crystal, symmetry, method, remark, result
trigonal Bi2NTi6, "P-3m1, No. 164", r2SCAN, -, cell volume V 150.7 Å³; number of formula units Z 1
RhAl15Bi8As8, C2, r2SCANh, -, volume of the unit cell 1703 Å³; number of formula units Z 2; volume per atom 26.61 Å³
Ba2ZnZrS5, P-1, r2SCAN, -, unit cell volume (Z = 2) 457.2 Å³
Al2TeSe, P-6m2, PET-OMat-S+D3(BJ) (machine-learned potential), -, unit cell volume (8 atoms) 220.0 Å³; volume per atom 27.50 Å³
trigonal AuCuZn, "P3m1, No. 156", r2SCAN, -, volume of the unit cell 42.75 Å³; number of atoms in the cell 3; volume per atom 14.25 Å³
trigonal AuGeSb, "P3m1, No. 156", PET-OMat-S (machine-learned potential), doubtful: it relaxed to a cell whose proportions differ from the given one's by over 8%, unit cell volume (Z = 1) 68.06 Å³
monoclinic PbSiSn, "Cm, No. 8", PET-OMat-S (machine-learned potential), -, cell volume (Z = 4) 390.2 Å³; volume per atom 32.52 Å³
MgB2GeO6, R-3, LDA, -, unit cell volume (hexagonal axes) 256.0 Å³; number of atoms in the cell 30
hexagonal AgAuNiPd3, "P-6m2, No. 187", PET-OMat-S (machine-learned potential), -, unit-cell volume (6 atoms) 94.53 Å³
rhombohedral Cu2MgTe2, "R-3m, No. 166", HSE06, -, unit cell volume (hexagonal axes) 334.0 Å³; number of formula units Z 3; volume per atom 22.26 Å³
orthorhombic AlFeMnZn, "Pmmm, No. 47", r2SCAN, -, cell volume 52.53 Å³; number of formula units Z 1
monoclinic Ge4Si3Ti, "Pm, No. 6", r2SCAN, -, unit cell volume (Z = 1) 161.5 Å³; volume per atom 20.19 Å³